Computed values

HISS+SOC gives a (010)-oriented surface of CoTeY3 [P2_1/m, No. 11] (3.9-Å-thick slab) (remark: doubtful: it includes the strain energy of another functional's geometry) a surface energy per unit area of 1.0 J/m². r²SCAN gives Cs3F9LaNa2 [P-3m1, No. 164] a V_zz(Na) of -0.14 ×10²¹ V/m², a sodium electric field gradient (EFG) asymmetry parameter of 0.64, a magnitude of e²qQ/h at the Na site of 0.350 MHz, a frequency of the uppermost Na NQR line of 0.187 MHz, a V_zz(La) of -6.18 ×10²¹ V/m² and a lanthanum electric field gradient (EFG) asymmetry parameter of 0.33. r²SCAN predicts that CuSSe2SrY [Cmcm, No. 63] has a specific heat c_v at 298 K of 0.332 J g⁻¹ K⁻¹. HSE06 predicts that Zr3Ti3GeSi2 [P-62m] has a theoretical electronic band gap of 0.0 eV. r2SCAN+rVV10 with HSE06 band edges predicts that an interstitial hydrogen atom in ordered CdTe0.875Se0.125 [F-43m, No. 216] (at the defect's most favorable μ limit) has a defect formation energy ΔH_D,q (q = +1, E_F = E_V) of 0.97 eV and a defect formation energy ΔH_D,q (q = -1, E_F = E_V) of 3.17 eV. r²SCAN predicts that NbGe2 [I4/mmm] has a shear elastic modulus of 124 GPa and a Young's modulus of 292 GPa. Experimentally, MoC (phase not stated) has a work function of 3.8 eV. r²SCAN gives the (0001) surface of gamma-MoC [P-6m2] (ending in half a plane of C over Mo) an E_vac − E_F of 5.8 eV. r²SCAN gives barite-type BaCrO4 a bulk-to-shear modulus ratio of 4.15, a longitudinal speed of sound of 3.99 km s⁻¹, a transverse acoustic velocity of 1.70 km s⁻¹, an average acoustic velocity of 1.92 km s⁻¹, a Θ_D of 230 K and a minimum lattice thermal conductivity κ_min of 0.66 W/mK. r²SCAN predicts that BaLaMg2 [P4/mmm, No. 123] has a density of states within about 0.2 eV of the Fermi energy of 1.061 states/eV per atom, a mean Fermi speed of 2.925 10⁵ m/s, a Voigt–Reuss–Hill shear modulus of 14.68 GPa, an E_VRH of 36.80 GPa, an elastic stiffness constant C11 of 56.07 GPa and an elastic stiffness constant C12 of 0.07 GPa. r2SCAN+U gives La3Ti4O12 [Pnma] an electron effective mass of 2.50 mₑ. r²SCAN gives AlNZr3 [Cmcm, No. 63] (T = 600 K) (remark: metallic, and in good metals electrons carry most of the heat; by r2SCAN, their part is 23 W/(m K) at 300 K; the lattice part leaves out scattering by electrons, so may be too high) an a-axis lattice thermal conductivity of 8.9 W/mK, a phonon thermal conductivity along b of 6.0 W/mK and a κ_ph ∥ c of 8.3 W/mK. DD-RSH-CAM gives a substitutional nitrogen impurity at the selenium site in AlCuSe4Zn2 [I-42m, No. 121] (remark: further charges may be stable) a (0/1-) defect level above the top of the valence band of 1.46 eV and a (0/1-) defect level below the bottom of the conduction band of 1.53 eV.